{"formula": "Cs3At2IBr3Cl3", "sg": "Cm", "xc": "DFT (PBEsol)", "cell volume V [Å³]": 896.5, "number of atoms in the cell": 24, "volume per atom [Å³]": 37.36}
{"formula": "orthorhombic AsAuF4", "sg": "Cmmm", "xc": "rev-vdW-DF2", "cell volume V (12 atoms) [Å³]": 199.5}